{"compound": "Rb2CdPbTe4", "space_group": "I-42m", "method": "TPSSh", "conventional cell volume [Å³]": 603.4, "number of atoms in the cell": 16, "volume per atom [Å³]": 37.71}
{"compound": "LiTaS3", "space_group": "R3c", "method": "PBE", "conventional cell volume (hexagonal axes, 30 atoms) [Å³]": 580.7, "volume per atom [Å³]": 19.36}
{"compound": "Sr4CaHg", "space_group": "P4/mmm", "method": "r2SCAN-L", "conventional cell volume (Z = 1) [Å³]": 268.4}
{"compound": "CsAgGeF6", "space_group": "P312", "method": "r2SCAN", "conventional cell volume [Å³]": 180.4, "number of formula units Z": 1, "volume per atom [Å³]": 20.04}
{"compound": "Ga2AsN", "space_group": "Cm", "method": "PBEsol", "conventional cell volume (Z = 6) [Å³]": 387.5}
{"compound": "La2FeCoO6", "space_group": "P-1", "method": "PBEsol", "conventional cell volume [Å³]": 111.6, "number of atoms in the cell": 10}
{"compound": "LaRh3Ge", "space_group": "P4mm", "method": "r2SCAN", "conventional cell volume (Z = 1) [Å³]": 91.80}
{"compound": "Na3Ag2F5", "space_group": "Immm", "method": "PET-MAD-S 1.6 (machine-learned potential)", "conventional cell volume (Z = 2) [Å³]": 269.6, "volume per atom [Å³]": 13.48}
{"compound": "ferroelectric perovskite cadmium titanium oxide", "space_group": "Pna21", "method": "r2SCAN+rVV10", "conventional cell volume [Å³]": 218.4, "number of atoms in the cell": 20}
{"compound": "Li2Y2Sn2Mo9O24", "space_group": "R3m", "method": "r2SCAN+rVV10", "conventional cell volume (hexagonal axes) [Å³]": 1459, "number of formula units Z": 3, "volume per atom [Å³]": 12.47}
{"compound": "SnHfGe2", "space_group": "P3m1", "method": "PET-OMat-S (machine-learned potential)", "conventional cell volume [Å³]": 352.9, "number of formula units Z": 3}
{"compound": "BaIrPtAs2", "space_group": "I-4m2", "method": "r2SCAN", "conventional cell volume (10 atoms) [Å³]": 217.3}
{"compound": "V2TaNb2C5", "space_group": "C2/m", "method": "r2SCAN+rVV10", "conventional cell volume (Z = 2) [Å³]": 207.4, "volume per atom [Å³]": 10.37}
{"compound": "WReSn", "space_group": "I4/mmm", "method": "r2SCAN", "conventional cell volume (12 atoms) [Å³]": 218.5}
{"compound": "titanium(IV) sulfide", "space_group": "P-3m1", "method": "PBE", "conventional cell volume (Z = 1) [Å³]": 66.60}
{"compound": "PbSe", "space_group": "F-43m", "method": "r2SCAN+rVV10", "conventional cell volume [Å³]": 315.2, "number of formula units Z": 4, "volume per atom [Å³]": 39.40}